Compound & Space group & Functional & Result \\
\hline
Re$_{6}$P$_{13}$ & R$\bar{3}$, No. 148 & r²SCAN & conventional cell volume (hexagonal axes) 1784 Å³; number of atoms in the cell 114 \\
CuCd$_{2}$GaS$_{4}$ & Cm, No. 8 & r²SCAN & cell volume V (Z = 2) 349.9 Å³; volume per atom 21.87 Å³ \\
B$_{2}$O$_{3}$ & P3$_{1}$21, No. 152 & r²SCAN & cell volume V (Z = 9) 912.6 Å³ \\
Sr$_{3}$AsP & Pmmn, No. 59 & LDA & unit cell volume (10 atoms) 302.5 Å³ \\
NaLiNb2O6 & R3 & GGA-PBE & unit cell volume (hexagonal axes, 30 atoms) 352.1 Å³; volume per atom 11.74 Å³ \\
Sn$_{2}$Ti$_{2}$S$_{3}$Te$_{5}$ & P3m1, No. 156 & optB88-vdW & volume of the unit cell 334.9 Å³; number of atoms in the cell 12 \\
VW & Cmmm, No. 65 & MS-B86bl & unit cell volume 58.27 Å³; number of atoms in the cell 4 \\
In4AlP4Bi & Imm2 & optB86b-vdW & cell volume V 538.8 Å³; number of formula units Z 2; volume per atom 26.94 Å³ \\
Fe$_{3}$GaSi$_{2}$ & P2$_{1}$2$_{1}$2$_{1}$, No. 19 & r2SCAN+rVV10 & unit cell volume (24 atoms) 277.0 Å³ \\
AlGa3PAs2Sb & P1 & r²SCAN & volume of the unit cell 188.6 Å³; number of atoms in the cell 8 \\
Ba$_{3}$P$_{3}$O$_{10}$Cl & Pca2$_{1}$, No. 29 & SCAN & unit cell volume 1128 Å³; number of formula units Z 4 \\
CaTiPd$_{2}$ & P4/mmm, No. 123 & r²SCAN & conventional cell volume (4 atoms) 74.52 Å³ \\